Computed values

K2IrCl6 (Fm-3m) by r²SCAN+rVV10 => volume 25 Å³/atom
Y3Ru2Ni (P4/mmm), -1% biaxial strain in the (110) plane by DFT-HSE06 => lowest optical phonon at the zone centre (negative if imaginary) 61.68 cm⁻¹